Computed values

Ba2PI (R-3m, rhombohedral) was studied in GLLB-SC, where its electron effective mass equals 0.48 m_0.

Within r2SCAN, InAlO3 (R3m, rhombohedral) ((0001) in-plane biaxial strain of -1.2%) is found to have an electron effective mass of 0.30 m_0.

InAlP2 (P-4m2, tetragonal) (same cell size and shape as GaAlP2) was studied in r2SCAN, where its electron effective mass equals 0.32 m_0.

Within WC, Al2AsSb (P-4m2, tetragonal) (external pressure of 2 GPa) is found to have an electron effective mass of 0.15 m_0.